{"formula": "Al4CoNi", "sg": "P3m1", "xc": "MS-B86bl", "remark": "another spin order may be lower", "total spin moment [μB per formula unit]": 0.78}
{"formula": "Co2Mo", "sg": "Fd-3m", "xc": "MS0", "remark": "another spin order may be lower", "net moment [μB per formula unit]": 3.51}
{"formula": "FeMgO2", "sg": "P4/mmm", "xc": "r2SCAN", "remark": "another spin order may be lower", "net moment [μB per formula unit]": 3.39}
{"formula": "V2HfO4", "sg": "I41/amd", "xc": "r2SCAN", "net moment [μB/formula unit]": 0.00}
{"formula": "Sc2La3AsS6", "sg": "Cmc21", "xc": "r2SCAN+rVV10", "net magnetic moment [μB per formula unit]": 0.00}
{"formula": "Mg4Bi2O9", "sg": "P-3c1", "xc": "HSE06", "total spin moment [μB per formula unit]": 0.00}
{"formula": "HoTlS2", "sg": "R-3m", "xc": "r2SCAN+rVV10", "remark": "4f moments left out", "total magnetic moment per formula unit [μB]": 0.00}
{"formula": "W8Hf3Na3N16", "sg": "P-3m1", "xc": "r2SCAN+rVV10", "magnetic moment [μB per formula unit]": 0.00}
{"formula": "ScRbSe2", "sg": "R-3m", "xc": "PBE", "net magnetic moment per formula unit [μB]": 0.00}
{"formula": "double perovskite TiNiLa2O6", "xc": "r2SCAN", "net magnetic moment [μB per formula unit]": 0.00}
{"formula": "ScAuF6", "sg": "P-1", "xc": "r2SCAN+rVV10", "magnetic moment per formula unit [μB]": 0.00}
{"formula": "rock-salt scandium phosphide", "xc": "r2SCAN", "magnetic moment per formula unit [μB]": 0.00}
{"formula": "WRuO4", "sg": "P-421m", "xc": "r2SCAN+rVV10", "total magnetic moment [μB per formula unit]": 0.00}
{"formula": "Ti7FeN2", "sg": "Fm-3m", "xc": "LDA (VWN)", "remark": "not the ground state", "net moment [μB per formula unit]": 1.75}
{"formula": "LiCl", "sg": "F-43m", "xc": "r2SCAN", "magnetic moment [μB/formula unit]": 0.00}
{"formula": "Ga3B5P8O32", "sg": "P-4", "xc": "r2SCAN", "net moment [μB/formula unit]": 0.00}
{"formula": "NiSr2O3Cl", "sg": "P4/nmm", "xc": "r2SCAN+rVV10", "remark": "the magnetic order is undecided", "total spin moment [μB per formula unit]": 1.00}
{"formula": "V4Sn2C3Ge3", "sg": "P3m1", "xc": "LDA", "remark": "another spin order may be lower", "total spin moment per formula unit [μB]": 2.22}
{"formula": "MoWTe3Se", "sg": "Pm", "xc": "HSE06", "total spin moment [μB per formula unit]": 0.00}
{"formula": "gold(III) phosphate", "sg": "C2/c", "xc": "r2SCAN+rVV10", "magnetic moment per formula unit [μB]": 0.00}
{"formula": "Ni2FePt2Si2", "sg": "C2/m", "xc": "r2SCAN", "remark": "another spin order may be lower", "magnetic moment [μB/formula unit]": 2.84}
{"formula": "CrWTaN3", "sg": "P3m1", "xc": "PBEsol", "total magnetic moment [μB/formula unit]": 0.12}
{"formula": "Pt2NiTa", "sg": "I4/mmm", "xc": "r2SCAN", "magnetic moment [μB per formula unit]": 0.00}
{"formula": "Ga4Rh2CoY", "sg": "R-3m", "xc": "r2SCAN", "magnetic moment [μB/formula unit]": 0.00}
{"formula": "AgB12H12", "sg": "P-1", "xc": "r2SCAN+rVV10", "magnetic moment [μB per formula unit]": 0.00}
{"formula": "AlAu6Ta2", "sg": "Fmmm", "xc": "r2SCAN", "magnetic moment per formula unit [μB]": 0.00}
{"formula": "MnLaSi", "sg": "P4/nmm", "xc": "r2SCAN", "net magnetic moment [μB per formula unit]": 1.87}
{"formula": "LiTi2Mn6O13", "sg": "R-3", "xc": "PBE+U", "remark": "another spin order may be lower", "magnetic moment [μB/formula unit]": 24.99}
{"formula": "Mn2CaSrO5", "sg": "Pmmm", "xc": "PBE", "remark": "another spin order may be lower", "total magnetic moment [μB/formula unit]": 6.79}
{"formula": "CdPd2La2", "sg": "P4/mbm", "xc": "r2SCAN", "total spin moment per formula unit [μB]": 0.00}
{"formula": "SnNi2O5", "sg": "P2/c", "xc": "r2SCAN+U+rVV10", "net magnetic moment [μB/formula unit]": 2.0}
{"formula": "Ag2PbPuCl8", "sg": "P-1", "xc": "r2SCAN+rVV10", "total magnetic moment [μB/formula unit]": 4.00}